{"formula": "LaCo4Sb12", "sg": "Im-3", "xc": "DFT (r2SCAN)", "average Bader volume of La [Å³]": 22.8, "average Bader volume of Co [Å³]": 13.7, "average Bader volume of Sb [Å³]": 25.8}